First-principles data

tetragonal LaAg2GaGe [P4/nmm, tetragonal] by DFT-r2SCAN → unscreened plasma energy of free electrons 4.66 eV, least unscreened plasma energy over polarisations 4.03 eV, lowest plasmon 12.20 eV, plasmonic quality −ε1/ε2 at 633 nm 0.09, sunlight absorbed by an opaque piece 41 %, daylight through a 10 nm film 31 %
Ta2S [Pbcm] by DFT-r2SCAN → unscreened plasma energy of free electrons 1.61 eV, least unscreened plasma energy over polarisations 1.31 eV, lowest plasmon 22.52 eV, sunlight absorbed by an opaque piece 47 %, daylight through a 10 nm film 20 %, width of hyperbolic range 0.00 eV
SrCu2Bi2 [P21/m] by r²SCAN+rVV10 → unscreened plasma energy of free electrons 4.30 eV, least unscreened plasma energy over polarisations 2.35 eV, lowest plasmon 12.31 eV, sunlight absorbed by an opaque piece 47 %, daylight through a 10 nm film 28 %, width of hyperbolic range 0.26 eV
cubic LuGa3 [Pm-3m, cubic] by DFT-r2SCAN → unscreened plasma energy of free electrons 7.45 eV, lowest plasmon 14.63 eV, plasmonic quality −ε1/ε2 at 633 nm 0.36, sunlight absorbed by an opaque piece 28 %, daylight through a 10 nm film 11 %, mean interband ε2 from 800 to 2500 nm 33
hexagonal BaCa2Ag6 [P6/mmm, hexagonal] by DFT-r2SCAN → unscreened plasma energy of free electrons 4.63 eV, least unscreened plasma energy over polarisations 4.02 eV, lowest plasmon 8.29 eV, plasmonic quality −ε1/ε2 at 633 nm 0.94, sunlight absorbed by an opaque piece 34 %, daylight through a 10 nm film 42 %
Sr3Pd4Ga2 [C2/m] by DFT-r2SCAN → unscreened plasma energy of free electrons 4.06 eV, least unscreened plasma energy over polarisations 2.21 eV, lowest plasmon 6.91 eV, plasmonic quality −ε1/ε2 at 633 nm 0.81, sunlight absorbed by an opaque piece 37 %, daylight through a 10 nm film 47 %
hexagonal Ca10Pt7Si3 [P63/mcm, hexagonal] by DFT-r2SCAN → unscreened plasma energy of free electrons 1.21 eV, least unscreened plasma energy over polarisations 1.06 eV, lowest plasmon 10.35 eV, plasmonic quality −ε1/ε2 at 633 nm 0.51, sunlight absorbed by an opaque piece 44 %, daylight through a 10 nm film 37 %
monoclinic SrMg3In2 [C2/m, monoclinic] by DFT-r2SCAN → unscreened plasma energy of free electrons 3.92 eV, least unscreened plasma energy over polarisations 2.89 eV, lowest plasmon 10.71 eV, plasmonic quality −ε1/ε2 at 633 nm 0.22, sunlight absorbed by an opaque piece 36 %, daylight through a 10 nm film 19 %
tetragonal Pd5Ag4Au [P4/mmm, tetragonal] by DFT-r2SCAN → unscreened plasma energy of free electrons 6.71 eV, least unscreened plasma energy over polarisations 6.10 eV, lowest plasmon 22.43 eV, plasmonic quality −ε1/ε2 at 633 nm 0.45, sunlight absorbed by an opaque piece 35 %, daylight through a 10 nm film 32 %
tetragonal Er2Pd2In [P4/mbm, tetragonal] by DFT-r2SCAN → unscreened plasma energy of free electrons 3.79 eV, least unscreened plasma energy over polarisations 3.36 eV, lowest plasmon 13.33 eV, plasmonic quality −ε1/ε2 at 633 nm 0.23, sunlight absorbed by an opaque piece 39 %, daylight through a 10 nm film 32 %
orthorhombic Ta3Nb13 [Amm2, orthorhombic] by DFT-r2SCAN → unscreened plasma energy of free electrons 7.99 eV, lowest plasmon 10.31 eV, plasmonic quality −ε1/ε2 at 633 nm 0.12, sunlight absorbed by an opaque piece 31 %, daylight through a 10 nm film 25 %, width of hyperbolic range 0.00 eV
tetragonal BaPtZnGe2 [I-4m2, tetragonal] by DFT-r2SCAN → unscreened plasma energy of free electrons 4.52 eV, least unscreened plasma energy over polarisations 4.10 eV, lowest plasmon 12.52 eV, sunlight absorbed by an opaque piece 46 %, daylight through a 10 nm film 23 %, width of hyperbolic range 0.00 eV
Sc2RhSn6 [Cmmm] by DFT-r2SCAN → unscreened plasma energy of free electrons 4.58 eV, least unscreened plasma energy over polarisations 3.58 eV, lowest plasmon 14.35 eV, plasmonic quality −ε1/ε2 at 633 nm 0.09, sunlight absorbed by an opaque piece 38 %, daylight through a 10 nm film 21 %
Mg4IrPd2 [R-3m] by DFT-r2SCAN → unscreened plasma energy of free electrons 4.89 eV, least unscreened plasma energy over polarisations 4.73 eV, lowest plasmon 12.42 eV, plasmonic quality −ε1/ε2 at 633 nm 0.64, sunlight absorbed by an opaque piece 34 %, daylight through a 10 nm film 30 %
rhombohedral CaCu [R-3m, rhombohedral] by r²SCAN+rVV10 → unscreened plasma energy of free electrons 4.90 eV, least unscreened plasma energy over polarisations 4.70 eV, plasmonic quality −ε1/ε2 at 633 nm 1.9, sunlight absorbed by an opaque piece 28 %, daylight through a 10 nm film 59 %
orthorhombic CaAcRhZn [Amm2, orthorhombic] by DFT-r2SCAN → unscreened plasma energy of free electrons 3.41 eV, least unscreened plasma energy over polarisations 2.75 eV, lowest plasmon 11.34 eV, plasmonic quality −ε1/ε2 at 633 nm 0.17, sunlight absorbed by an opaque piece 41 %, daylight through a 10 nm film 27 %
tetragonal BaNi2P4 by DFT-r2SCAN → unscreened plasma energy of free electrons 3.65 eV, least unscreened plasma energy over polarisations 3.44 eV, lowest plasmon 14.55 eV, sunlight absorbed by an opaque piece 55 %, daylight through a 10 nm film 36 %, width of hyperbolic range 0.00 eV
RhInGa [P-62m] by DFT-r2SCAN → unscreened plasma energy of free electrons 4.42 eV, least unscreened plasma energy over polarisations 3.91 eV, lowest plasmon 14.66 eV, plasmonic quality −ε1/ε2 at 633 nm 0.47, sunlight absorbed by an opaque piece 37 %, daylight through a 10 nm film 28 %
monoclinic La3Pt3Al8 [C2/m, monoclinic] by DFT-r2SCAN → unscreened plasma energy of free electrons 2.78 eV, least unscreened plasma energy over polarisations 2.27 eV, lowest plasmon 14.34 eV, plasmonic quality −ε1/ε2 at 633 nm 0.04, sunlight absorbed by an opaque piece 41 %, daylight through a 10 nm film 21 %
trigonal Y3SbAs2 [P-3m1, trigonal] by r²SCAN+rVV10 → unscreened plasma energy of free electrons 2.23 eV, least unscreened plasma energy over polarisations 2.13 eV, lowest plasmon 15.92 eV, sunlight absorbed by an opaque piece 62 %, daylight through a 10 nm film 35 %, width of hyperbolic range 0.00 eV
tetragonal ZrNbCu2Sn4 [P4mm, tetragonal] by DFT-r2SCAN → unscreened plasma energy of free electrons 2.53 eV, least unscreened plasma energy over polarisations 1.76 eV, lowest plasmon 15.75 eV, sunlight absorbed by an opaque piece 44 %, daylight through a 10 nm film 16 %, width of hyperbolic range 0.00 eV
cubic Sr4ScTi3O12 [Im-3m, cubic] by DFT-r2SCAN → unscreened plasma energy of free electrons 1.64 eV, lowest plasmon 0.84 eV, width of clear window above plasmon 2.51 eV, sunlight absorbed by an opaque piece 84 %, daylight through a 10 nm film 95 %, mean interband ε2 from 800 to 2500 nm 0.32
cubic MgZrIrPt [F-43m, cubic] by DFT-r2SCAN → unscreened plasma energy of free electrons 5.79 eV, lowest plasmon 12.61 eV, plasmonic quality −ε1/ε2 at 633 nm 0.35, sunlight absorbed by an opaque piece 38 %, daylight through a 10 nm film 44 %, mean interband ε2 from 800 to 2500 nm 38
TaIrAu [Imm2] by DFT-r2SCAN → unscreened plasma energy of free electrons 4.60 eV, least unscreened plasma energy over polarisations 2.65 eV, lowest plasmon 14.03 eV, interband onset 0.41 eV, sunlight absorbed by an opaque piece 47 %, daylight through a 10 nm film 19 %